Formula & Symmetry & System & Method & Seebeck coefficient with 10¹⁹ electrons per cm³ at 300 K by AMSET [μV/K] & Peak power factor with electrons at 300 K by AMSET [μW/(cm K²)] & Peak power factor with electrons at 300 K by AMSET along the best axis [μW/(cm K²)] & Ratio of the best axis's peak power factor with electrons at 300 K by AMSET to the worst axis's at that doping & Peak figure of merit with electrons at 300 K for an assumed lattice \\
\hline
trigonal ordered Mg$_{2.5}$Zn$_{0.5}$Sb$_2$ & P3m1 & temperature: 300, bands: hse06, carriers: electrons, doping: 19 & AMSET without the carriers' screening of phonons (r2SCAN's bands fitted to HSE06's, with spin-orbit coupling) & -231 & 17.1 & 18.9 & 1.4 & 0.39 \\